{"formula": "amorphous germanium-antimony-selenium-sulfur (39 at.% Ge, 12 at.% Sb, 27 at.% Se and 22 at.% S)", "xc": "r2SCAN+rVV10", "remark": "a learned potential made the glass; this method failed its lab check; its conductivities tend to be low", "κAF(600 K) [W/m·K]": 0.198}
{"formula": "LiPbGdSe₃", "sg": "C2/m", "xc": "r2SCAN+rVV10", "conduction-band effective mass along b [m₀]": 0.27, "electron effective mass at 11° from the a axis [m₀]": 0.47, "effective electron mass at 11° to the ab-plane normal [m₀]": 0.70}